Mg<sub>14</sub>CoVO<sub>16</sub> (space group P4/mmm)
functional: r²SCAN+U
energy above the convex hull: 35 meV per atom
crystallographic density D<sub>x</sub>: 3.91 g cm⁻³

Hf(H<sub>2</sub>PO<sub>4</sub>)(PO<sub>4</sub>)·2H<sub>2</sub>O (space group P2<sub>1</sub>)
functional: r²SCAN+rVV10
energy above the convex hull: 12 meV per atom
atomisation energy per atom: 5.00 eV atom⁻¹
crystallographic density D<sub>x</sub>: 3.20 g cm⁻³
formation energy with SOC: -2.033 eV atom⁻¹

C2H8Cl6CuNZr (space group P21/c)
functional: r²SCAN+rVV10
energy above the convex hull: 39 meV per atom
atomisation energy per atom: 3.90 eV atom⁻¹
crystallographic density D<sub>x</sub>: 2.46 g cm⁻³

Rb<sub>2</sub>NaPaS<sub>4</sub> (space group P2/m)
functional: r²SCAN+rVV10
energy above the convex hull: 20 meV per atom
atomisation energy per atom: 4.43 eV atom⁻¹
crystallographic density D<sub>x</sub>: 4.15 g cm⁻³
formation energy with SOC: -1.697 eV atom⁻¹

ZnGa<sub>4</sub>As<sub>4</sub>S (space group R3m)
functional: r2SCAN meta-GGA
energy above the convex hull: 22 meV per atom
atomisation energy per atom: 3.26 eV atom⁻¹
crystallographic density D<sub>x</sub>: 5.06 g cm⁻³

Na<sub>2</sub>Cu(SO<sub>4</sub>)<sub>2</sub>·6H<sub>2</sub>O (space group P2<sub>1</sub>/c)
functional: r2SCAN meta-GGA
energy above the convex hull: 5 meV per atom
atomisation energy per atom: 3.87 eV atom⁻¹
crystallographic density D<sub>x</sub>: 2.28 g cm⁻³

C<sub>9</sub>H<sub>14</sub>O<sub>5</sub> (space group P2<sub>1</sub>)
functional: r²SCAN+rVV10
energy above the convex hull: 191 meV per atom
atomisation energy per atom: 4.58 eV atom⁻¹
crystallographic density D<sub>x</sub>: 1.43 g cm⁻³

Na4CoAuO5 (space group Cmcm)
functional: r²SCAN+U
energy above the convex hull: 12 meV per atom
crystallographic density D<sub>x</sub>: 4.99 g cm⁻³
formation energy with SOC: -1.361 eV atom⁻¹